Calculations on a (001)-oriented Y2NiPt3Ge4 surface (No. 115) (outermost layer half a layer of Pt, subsurface 2 Ge) with r²SCAN yield a work function of 5.08 eV.
With r²SCAN, we obtain for a (311)-oriented LuRu2Sn surface (No. 225) a work function of 3.49 eV.
Calculations on the (114) surface of TaMo (P4/nmm) with r²SCAN yield a work function of 3.88 eV.
Calculations on a (101)-oriented CaBe2Ge2-type LaPt2Ge2 surface (outermost layer PtGe, subsurface PtGe and PtGe) with r²SCAN yield a work function of 4.79 eV.